compound & space group & theory & magnetic moment [μB per formula unit] \\
\hline
RuP & P-1 & r2SCAN & 0.00 \\